Formula & Symmetry & Method & Magnetization M [Bohr magnetons per atom] \\
\hline
MgMnF6 & P-31c, No. 163 & r2SCAN+U & 0.0 \\
CeRhZn & Pnma, No. 62 & DFT-r2SCAN & 0.0 \\
Ce2CuMnS5 & Cmc2_1, No. 36 & DFT-r2SCAN & 0.7 \\
Fe2GaCrO6 & Pna2_1, No. 33 & r2SCAN+U & 0.0 \\
Cu(SO2)2(PF6)2 & Fdd2, No. 43 & DFT-r2SCAN & 0.0 \\
V12AuGa3 & Pmmm, No. 47 & DFT-r2SCAN & 0.0 \\
Y3Se4 & C2/m, No. 12 & r2SCAN+rVV10 & 0.0 \\
MnAl5 & I4/mcm, No. 140 & DFT-r2SCAN & 0.0 \\